Zn₂Pb₄MgTe₇ (space group Imm2) was studied in r2SCAN, where its cell volume V equals 1096 Å³ and its number of atoms in the cell equals 28.
Within r2SCAN, NiPt3 (space group P-3m1) is found to have a cell volume V of 173.5 Å³, a number of atoms in the cell of 12 and a volume per atom of 14.46 Å³.
Pt₃Cu₆TaTi₂ (space group Pmm2) was studied in EAM (force field) (remark: doubtful: it relaxed to a cell whose proportions differ from the given one's by over 8%), where its cell volume V (12 atoms) equals 163.8 Å³ and its volume per atom equals 13.65 Å³.
Within r2SCAN, Pt₃Li₄Si (space group R32) is found to have a cell volume V (hexagonal axes, Z = 6) of 680.6 Å³.
Pd₆CrHf (space group P4/mmm) was studied in r2SCAN-L, where its cell volume V (Z = 1) equals 124.6 Å³ and its volume per atom equals 15.58 Å³.
Within r2SCAN, Al₄PdSi (space group I4₁/amd) is found to have a cell volume V (Z = 4) of 416.9 Å³.
Within PBEsol, Hf₂SnBaO₆ (space group P4/mmm) is found to have a cell volume V (10 atoms) of 140.4 Å³.
Mo (space group Im3̄m) was studied in LDA, where its cell volume V (2 atoms) equals 30.13 Å³ and its volume per atom equals 15.06 Å³.
Cu₂O₅S (space group C2/m) was studied in r2SCAN+rVV10, where its cell volume V (32 atoms) equals 373.4 Å³ and its volume per atom equals 11.67 Å³.
Within PBE, Ga₂PSb (space group P4̄m2) is found to have a cell volume V of 100.7 Å³ and a number of formula units Z of 1.
Within PET-MAD-S 1.6 (machine-learned potential), Sr₃Ca₂BaF₆ (space group C2/m) is found to have a cell volume V (24 atoms) of 571.9 Å³.
Within PBEsol, ordered Hf₀.₅Ti₀.₅O₂ (space group Pmn2₁) is found to have a cell volume V (12 atoms) of 223.5 Å³.